Simulation summary

ZnBeTe2 (space group I-42d) was studied in HSE06, where its calculated smallest direct gap equals 2.87 eV and its calculated band gap with SOC equals 2.50 eV.
Within HSE06, K5HCl4 (space group Immm) is found to have a calculated smallest direct gap of 5.29 eV and a calculated band gap with SOC of 4.82 eV.
trigonal NaPdIO6 (space group P312, No. 149) was studied in HSE06, where its calculated smallest direct gap equals 3.45 eV, its calculated band gap with SOC equals 3.29 eV and its calculated lowest direct bandgap including spin-orbit interaction equals 3.39 eV.
Within HSE06, monoclinic Cu2Ga2Te3Se (space group C2, No. 5) is found to have a calculated smallest direct gap of 1.30 eV, a density of 5.77 g/cm^3 and an E_hull (compound itself excluded from the hull) of 12 meV per atom.
MgZnPtO4 (space group Imma) was studied in HSE06, where its calculated smallest direct gap equals 2.70 eV, its calculated band gap with SOC equals 2.77 eV and its calculated lowest direct bandgap including spin-orbit interaction equals 2.77 eV.
Within HSE06, orthorhombic BaSrSi (space group Pnma, No. 62) is found to have a calculated smallest direct gap of 0.34 eV, a calculated band gap with SOC of 0.35 eV and a calculated lowest direct bandgap including spin-orbit interaction of 0.35 eV.
Within r²SCAN, monoclinic InB3O6 (space group C2, No. 5) is found to have a calculated smallest direct gap of 4.43 eV.
Within r²SCAN, trigonal Cs2Bi2Ga2O7 (space group P-3m1, No. 164) is found to have a calculated smallest direct gap of 3.86 eV and a calculated band gap with SOC of 3.73 eV.
Within r²SCAN, trigonal CsK2F3 (space group P-3m1, No. 164) is found to have a calculated smallest direct gap of 6.67 eV.
Within HSE06, rhombohedral Pb3SnBr8 (space group R-3m, No. 166) is found to have a calculated smallest direct gap of 2.94 eV, a calculated band gap with SOC of 2.49 eV and a calculated lowest direct bandgap including spin-orbit interaction of 2.53 eV.
GeN4H10F6 (space group P21/c) was studied in HSE06, where its calculated smallest direct gap equals 6.99 eV and its calculated band gap with SOC equals 6.99 eV.
Within HSE06, tetragonal LiGa(SeO3)2 (space group I-42d, No. 122) is found to have a calculated smallest direct gap of 6.14 eV and a calculated band gap with SOC of 6.10 eV.
Within HSE06, cubic K2ZrOsO6 (space group Fm-3m, No. 225) is found to have a calculated smallest direct gap of 0.95 eV.
Within HSE06, orthorhombic Pb3CdCl8 (space group C222, No. 21) is found to have a calculated smallest direct gap of 3.61 eV, a calculated band gap with SOC of 2.74 eV and a calculated lowest direct bandgap including spin-orbit interaction of 2.75 eV.
Within r2SCAN+rVV10, monoclinic C10H12N6O2 (space group P21/c, No. 14) is found to have a calculated smallest direct gap of 3.99 eV.
triclinic CuS2Cl6 (space group P-1, No. 2) was studied in HSE06, where its calculated smallest direct gap equals 2.15 eV.
C7H7NO3S (space group P-1) was studied in HSE06, where its calculated smallest direct gap equals 2.99 eV and its calculated band gap with SOC equals 2.91 eV.
orthorhombic Np2PuO6 (space group Immm, No. 71) was studied in HSE06, where its calculated smallest direct gap equals 2.31 eV.
hexagonal LiBr (lithium bromide) (space group P63/mmc, No. 194) was studied in HSE06, where its calculated smallest direct gap equals 6.29 eV. Experimentally, LiBr (rock salt, Fm-3m) has a band gap of 7.6 eV (mostly low-temperature values).
orthorhombic CoGa2O4 (cobalt gallate) (space group Imma, No. 74) (r2SCAN+U relaxed structure) was studied in G0W0 from r2SCAN, where its calculated smallest direct gap equals 2.20 eV.
PbHgPaBr6 (space group P-31c) was studied in HSE06, where its calculated smallest direct gap equals 2.80 eV.
cubic Ac2Ge2O7 (space group Fd-3m, No. 227) was studied in HSE06, where its calculated smallest direct gap equals 2.96 eV and its calculated band gap with SOC equals 2.55 eV.
orthorhombic AgSi2As3 (space group Imm2, No. 44) was studied in HSE06+D3, where its calculated smallest direct gap equals 0.15 eV, its density equals 5.05 g/cm^3 and its E_hull (compound itself excluded from the hull) equals 79 meV per atom.
triclinic K4MnO4 (space group P-1, No. 2) was studied in HSE06, where its calculated smallest direct gap equals 2.49 eV.